Computed values

TiAl2PbO6 in I-42m by DFT-LDA -> volume of the unit cell (20 atoms) 194.1 Å³
chalcopyrite CuInS2 in I-42d by GGA-PBE -> conventional cell volume (16 atoms) 349.6 Å³
WCoY2O6 in R-3 by PET-OMat-S (machine-learned potential) -> cell volume V (hexagonal axes, 30 atoms) 376.8 Å³, volume per atom 12.56 Å³
TaRh in Pmma by vdW-DF3-opt2 -> unit-cell volume (4 atoms) 62.73 Å³
ReSnSSe3 in P3m1 by PBE+D3(BJ) -> unit cell volume 129.5 Å³, number of formula units Z 1
VPbO4 in I4_1/amd by r²SCAN -> cell volume (Z = 4) 335.5 Å³
Pt8GaSi2 in C2/m by r²SCAN -> volume of the conventional unit cell 356.2 Å³, number of atoms in the cell 22
isoferroplatinum (Pt3Fe) by DFT-LDA (remark: not the ground state) -> unit cell volume (Z = 1) 56.01 Å³
Cr2Si2O7 in C2/m by r²SCAN -> cell volume V (Z = 2) 229.9 Å³
PtB in P6_3/mmc by r²SCAN -> unit-cell volume (4 atoms) 45.07 Å³
CeRh3 in Pm-3m by HSE06+D3 -> volume of the unit cell 61.48 Å³, number of formula units Z 1, volume per atom 15.37 Å³
Cd6SSe5 in R3 by r²SCAN -> cell volume (hexagonal axes, 36 atoms) 1017 Å³
Sn2LiNaCl6 in R3 by r²SCAN -> unit cell volume (hexagonal axes) 830.3 Å³, number of atoms in the cell 30
Ga4TeSe2S in P2/m by r2SCAN+D3(BJ) -> unit cell volume 403.7 Å³, number of formula units Z 2, volume per atom 25.23 Å³
AgNa4At5 in R-3m by r2SCAN+rVV10 -> unit cell volume (hexagonal axes, 30 atoms) 1035 Å³
MnHf2N in Cmcm by GGA-PBEsol -> unit cell volume 233.1 Å³, number of atoms in the cell 16
hexagonal-diamond Ge by r2SCAN+rVV10 -> unit-cell volume 90.44 Å³, number of atoms in the cell 4, volume per atom 22.61 Å³
NbTa3B4 in Pmm2 by MACE-MPA-0 (machine-learned potential) -> unit cell volume 91.23 Å³, number of formula units Z 1
Cs3K2V3F11 in C2/m by r2SCAN+U -> unit-cell volume (Z = 2) 695.4 Å³, volume per atom 18.30 Å³
BiSb3SeTe5 in Cm by rev-vdW-DF2 -> conventional cell volume 646.2 Å³, number of atoms in the cell 20
MgO in Fm-3m by DFT-LDA -> cell volume (Z = 4) 72.09 Å³, volume per atom 9.011 Å³
DyTaO4 in C2/c by r²SCAN -> unit cell volume 293.0 Å³, number of formula units Z 4
SnAl7Cu24 in Imm2 by r²SCAN -> unit-cell volume 787.2 Å³, number of atoms in the cell 64
InAg in P-6m2 by GGA-PBE -> unit cell volume (2 atoms) 42.81 Å³